First-principles data

| formula | space group | method | DOS effective mass md* of the conduction band [m0] | 300 K effective density of conduction-band states NC [cm⁻³] | gap to the next-higher conduction band [eV] | effective hole mass [m0] | valence band DOS mass [m0] | Nv at room temperature [cm⁻³] |
|---|---|---|---|---|---|---|---|---|
| Ba2Bi2O5 | P2_1/c | r2SCAN | 0.62 | 1.2e+19 | 0.94 | 1.7 | 1.7 | 5.8e+19 |
| Li2BaGeS4 | I-42m | r2SCAN | 0.46 | 7.7e+18 | 2.07 | 1.1 | 1.0 | 2.7e+19 |